## thallium mercury plutonium sulfide Tl2HgPuS4 in #10
r2SCAN+rVV10 results
electron density-of-states effective mass: 9.5 m_e
effective density of states in the conduction band at 300 K: 7.4e+20 cm⁻³
CB1–CB2 separation within the CBM spin channel: 0.02 eV
hole eff. mass: 0.56 m_e
effective hole mass for density of states calculations: 1.3 m_e
effective density of states for holes at T = 300 K: 3.7e+19 cm⁻³

## C24H30S2Se4 in #2
r2SCAN+rVV10 results
electron density-of-states effective mass: 11 m_e
effective density of states in the conduction band at 300 K: 8.8e+20 cm⁻³
gap to the next-higher conduction band: 0.17 eV
hole eff. mass: 1.6 m_e
effective hole mass for density of states calculations: 1.8 m_e
effective density of states for holes at T = 300 K: 5.9e+19 cm⁻³

## C13H16ClCuN3O3 in P-1
r2SCAN+rVV10 results
electron density-of-states effective mass: 22 m_e
effective density of states in the conduction band at 300 K: 2.6e+21 cm⁻³
CB1–CB2 separation within the CBM spin channel: 1.51 eV
hole eff. mass: 19 m_e
effective hole mass for density of states calculations: 7.8 m_e
effective density of states for holes at T = 300 K: 5.5e+20 cm⁻³

## rubidium mercury manganese chloride Rb3HgMn2Cl9 in #164
r2SCAN+U+rVV10 results
electron density-of-states effective mass: 0.38 m_e
effective density of states in the conduction band at 300 K: 5.9e+18 cm⁻³
CB1–CB2 separation within the CBM spin channel: 2.41 eV
hole eff. mass: 3.3 m_e
effective hole mass for density of states calculations: 9.7 m_e
effective density of states for holes at T = 300 K: 7.5e+20 cm⁻³

## thallium iron chloride TlFe2Cl8 in #12
r2SCAN+U+rVV10 results
electron density-of-states effective mass: 4.9 m_e
effective density of states in the conduction band at 300 K: 2.7e+20 cm⁻³
CB1–CB2 separation within the CBM spin channel: 0.85 eV
hole eff. mass: 3.6 m_e
effective hole mass for density of states calculations: 4.3 m_e
effective density of states for holes at T = 300 K: 2.2e+20 cm⁻³

## InPTe4 in P-42c
r2SCAN+rVV10 results
electron density-of-states effective mass: 0.50 m_e
effective density of states in the conduction band at 300 K: 9e+18 cm⁻³
gap to the next-higher conduction band: 1.35 eV
hole eff. mass: 1.3 m_e
effective hole mass for density of states calculations: 2.8 m_e
effective density of states for holes at T = 300 K: 1.2e+20 cm⁻³

## MnCrSbF6 in #15
r2SCAN+U results
electron density-of-states effective mass: 6.7 m_e
effective density of states in the conduction band at 300 K: 4.3e+20 cm⁻³
CB1–CB2 separation within the CBM spin channel: 0.00 eV
hole eff. mass: 18 m_e
effective hole mass for density of states calculations: 14 m_e
effective density of states for holes at T = 300 K: 1.3e+21 cm⁻³

## MgSeO4 in I-4
DFT (r2SCAN) results
electron density-of-states effective mass: 0.66 m_e
effective density of states in the conduction band at 300 K: 1.4e+19 cm⁻³
gap to the next-higher conduction band: 3.77 eV
VB1–VB2 splitting: 0.00 eV

## C6H4CoN4O2 in #19
r2SCAN+rVV10 results
electron density-of-states effective mass: 16 m_e
effective density of states in the conduction band at 300 K: 1.6e+21 cm⁻³
CB1–CB2 separation within the CBM spin channel: 0.00 eV
hole eff. mass: 24 m_e
effective hole mass for density of states calculations: 12 m_e
effective density of states for holes at T = 300 K: 1e+21 cm⁻³

## C15H24N2O4 in P1
r2SCAN+rVV10 results
electron density-of-states effective mass: 2.4 m_e
effective density of states in the conduction band at 300 K: 9.2e+19 cm⁻³
gap to the next-higher conduction band: 0.81 eV
hole eff. mass: 7.0 m_e
effective hole mass for density of states calculations: 5.5 m_e
effective density of states for holes at T = 300 K: 3.3e+20 cm⁻³

## Li4CuAt5 in R3m
r2SCAN+rVV10 results
electron density-of-states effective mass: 0.25 m_e
effective density of states in the conduction band at 300 K: 3.1e+18 cm⁻³
gap to the next-higher conduction band: 1.10 eV
hole eff. mass: 1.1 m_e
effective hole mass for density of states calculations: 2.1 m_e
effective density of states for holes at T = 300 K: 7.9e+19 cm⁻³

## C13H18N2O7 in #1
r2SCAN+rVV10 results
electron density-of-states effective mass: 22 m_e
effective density of states in the conduction band at 300 K: 2.6e+21 cm⁻³
gap to the next-higher conduction band: 0.95 eV
hole eff. mass: 13 m_e
effective hole mass for density of states calculations: 12 m_e
effective density of states for holes at T = 300 K: 1e+21 cm⁻³

## CeBr2F in #160
r2SCAN+rVV10 results
electron density-of-states effective mass: 21 m_e
effective density of states in the conduction band at 300 K: 2.4e+21 cm⁻³
CB1–CB2 separation within the CBM spin channel: 0.02 eV
separation between the spin-up and spin-down conduction band minima: 0.87 eV
effective hole mass for density of states calculations: 20 m_e
effective density of states for holes at T = 300 K: 2.3e+21 cm⁻³

## C15H17IO3 in P-1
r2SCAN+rVV10 results
electron density-of-states effective mass: 6.6 m_e
effective density of states in the conduction band at 300 K: 4.2e+20 cm⁻³
gap to the next-higher conduction band: 0.06 eV
hole eff. mass: 8.3 m_e
effective hole mass for density of states calculations: 6.5 m_e
effective density of states for holes at T = 300 K: 4.1e+20 cm⁻³

## KTlZnCl4 in P21/m
r2SCAN+rVV10 results
electron density-of-states effective mass: 0.80 m_e
effective density of states in the conduction band at 300 K: 1.8e+19 cm⁻³
gap to the next-higher conduction band: 0.60 eV
hole eff. mass: 1.8 m_e
effective hole mass for density of states calculations: 2.7 m_e
effective density of states for holes at T = 300 K: 1.1e+20 cm⁻³

## nickel tantalum oxide NiTaO4 in #13
r2SCAN+U results
electron density-of-states effective mass: 1.3 m_e
effective density of states in the conduction band at 300 K: 3.7e+19 cm⁻³
CB1–CB2 separation within the CBM spin channel: 0.36 eV
separation between the spin-up and spin-down conduction band minima: 1.90 eV
hole eff. mass: 2.8 m_e
effective hole mass for density of states calculations: 2.6 m_e

## DyTmO2(CN2) in #156
DFT (r2SCAN) results
electron density-of-states effective mass: 0.73 m_e
effective density of states in the conduction band at 300 K: 1.6e+19 cm⁻³
gap to the next-higher conduction band: 1.20 eV
hole eff. mass: 2.9 m_e
effective hole mass for density of states calculations: 7.9 m_e
effective density of states for holes at T = 300 K: 5.6e+20 cm⁻³

## Na7O2BrCl2 in #139
DFT (r2SCAN) results
electron density-of-states effective mass: 0.38 m_e
effective density of states in the conduction band at 300 K: 6e+18 cm⁻³
gap to the next-higher conduction band: 1.32 eV
hole eff. mass: 6.0 m_e
effective hole mass for density of states calculations: 9.5 m_e
effective density of states for holes at T = 300 K: 7.3e+20 cm⁻³

## CaH2P4O12 in #14
DFT (r2SCAN) results
electron density-of-states effective mass: 0.55 m_e
effective density of states in the conduction band at 300 K: 1e+19 cm⁻³
gap to the next-higher conduction band: 1.21 eV
hole eff. mass: 11 m_e
effective hole mass for density of states calculations: 9.5 m_e
effective density of states for holes at T = 300 K: 7.3e+20 cm⁻³

## Np(SO4)2 in #12
DFT (r2SCAN) results
electron density-of-states effective mass: 16 m_e
effective density of states in the conduction band at 300 K: 1.6e+21 cm⁻³
CB1–CB2 separation within the CBM spin channel: 0.22 eV
separation between the spin-up and spin-down conduction band minima: 1.04 eV
hole eff. mass: 5.4 m_e
effective hole mass for density of states calculations: 9.3 m_e

## Rb2Sr2TeO6 in C2/m
DFT (r2SCAN) results
electron density-of-states effective mass: 0.49 m_e
effective density of states in the conduction band at 300 K: 8.7e+18 cm⁻³
gap to the next-higher conduction band: 2.66 eV
hole eff. mass: 5.2 m_e
effective hole mass for density of states calculations: 5.9 m_e
effective density of states for holes at T = 300 K: 3.6e+20 cm⁻³

## cesium potassium chromium oxide Cs3KCr2O8 in #164
DFT (r2SCAN) results
electron density-of-states effective mass: 8.6 m_e
effective density of states in the conduction band at 300 K: 6.4e+20 cm⁻³
gap to the next-higher conduction band: 0.03 eV
hole eff. mass: 7.9 m_e
effective hole mass for density of states calculations: 10 m_e
effective density of states for holes at T = 300 K: 7.9e+20 cm⁻³

## NiMo2Re2S8 in Imm2
DFT (r2SCAN) results
electron density-of-states effective mass: 4.4 m_e
effective density of states in the conduction band at 300 K: 2.3e+20 cm⁻³
CB1–CB2 separation within the CBM spin channel: 0.00 eV
hole eff. mass: 3.6 m_e
effective hole mass for density of states calculations: 5.0 m_e
effective density of states for holes at T = 300 K: 2.8e+20 cm⁻³

## actinium technetium oxide Ac6TcO12 in #148
DFT (r2SCAN) results
electron density-of-states effective mass: 11 m_e
effective density of states in the conduction band at 300 K: 8.9e+20 cm⁻³
CB1–CB2 separation within the CBM spin channel: 0.00 eV
separation between the spin-up and spin-down conduction band minima: 0.40 eV
hole eff. mass: 4.8 m_e
effective hole mass for density of states calculations: 2.6 m_e